DFT results

We ran r²SCAN on LiCo5S8 (No. 216) and found that its shear elastic modulus is 40 GPa and its elastic modulus (E) is 106 GPa.

When La2Ni2Zn15 (No. 166) is calculated with r²SCAN, the La-5d N(EF) per eV per La atom is 1.11, the La-4f N(EF) per eV per La atom is 0.094, the Ni-3d N(EF) per eV per Ni atom is 0.74 and the Zn-3d N(EF) per eV per Zn atom is 0.009.

We ran r²SCAN+U on CsBa2Cr2F11 (No. 139) and found that its mean Cs Bader volume is 36.6 Å3, its mean Ba Bader volume is 22.9 Å3, its mean Cr Bader volume is 7.4 Å3 and its mean F Bader volume is 14.9 Å3.

We ran HSE on a Ca-on-Ga substitution neighboring a Mg-on-Ga substitution in wurtzite gallium mononitride (No. 186) (remark: the host may rearrange around Ca_Ga–Mg_Ga(+1)) and found that its charge-state transition level (+/0) referenced to the VBM is 0.24 eV and its charge-state transition level (+/0) under the CBM is 2.95 eV.

When CsHgRuBr6 (C2) is calculated with r²SCAN+rVV10 shifted to the HSE06 gap, the computed energy difference ΔE (absorption onset minus band gap) is 0.02 eV, the absorption threshold for vertical transitions at α = 10 μm⁻¹ is 1.90 eV and the ideal solar cell efficiency η (thickness L = 0.5 μm, direct absorption) is 16.7 %.

We ran r²SCAN+rVV10 on CsTlWS4 (P21/m) and found that its electric field gradient Vzz at W is 3.95 ×10²¹ V/m² and its (Vxx − Vyy)/Vzz at the W site is 0.71.

We ran HSE on AlSiS3 (No. 162) and found that its computed bandgap is 3.11 eV.

We ran mBEEF on HfTiSi (P4/nmm) and found that its density of states N(E) averaged over approximately EF ± 0.2 eV is 0.778 states/eV per atom.

We ran r²SCAN on CaGe(BO3)2 (C2/c) and found that its E above hull is 54 meV/atom, its cohesive energy per atom is 6.09 eV atom⁻¹ and its ρ is 3.76 g cm⁻³.

When langasite-type strontium tantalum gallium silicate is calculated with r²SCAN (remark: signs depend on the cell's orientation), the d11 coefficient for second-harmonic generation is -0.79 pm/V.

When Ag4P3 (No. 2) is calculated with r²SCAN+rVV10, the mean atomic volume is 18.1 Å³ per atom.

When EuPtSi (No. 198) is calculated with r²SCAN, the magnitude of the Eu spin magnetic moment with spin-orbit coupling is 6.75 Bohr magnetons and the net spin magnetic moment including spin–orbit interaction is 6.91 μB per formula unit.